## K3GdF6 (P2_1/c, #14)
r2SCANh results
magnetic moment per atom: 0.7 Bohr magnetons per atom

## Pd5ZnS (P4/mmm, #123)
r2SCAN meta-GGA results
intraband plasma frequency: 2.86 eV
RMS Fermi velocity: 3.83 ×10⁵ m/s
interconnect figure of merit ρλ: 26.2 ×10⁻¹⁶ Ω m²
lowest plasma frequency ω_p: 2.64 eV
maximum plasma frequency: 3.27 eV
resistivity–mean free path product along the best axis: 23.7 ×10⁻¹⁶ Ω m²

## LaNi4Ge (Cmmm, #65)
MACE-MPA-0 (machine-learned potential) results
ΔH_f: -0.5 eV per atom

## HfPd6Ag (Amm2, #38)
r2SCAN meta-GGA results
ΔH_f: -0.5 eV per atom